| Compound | Space group | Method | Result | experimental value |
|---|---|---|---|---|
| CoSn3 | I4_1/acd | r²SCAN | elastic shear modulus 47.3 GPa; elastic modulus 110 GPa; crystallographic density Dx 8.19 g/cm³ | CoSn3 (phase not stated): Young's modulus 98 GPa |
| CaTi2N3 | Immm | r²SCAN | elastic shear modulus 103 GPa; elastic modulus 259 GPa; Poisson coefficient 0.26; crystallographic density Dx 4.15 g/cm³; inverse volume compressibility 176 GPa; elastic anisotropy (universal index) 1.1 | - |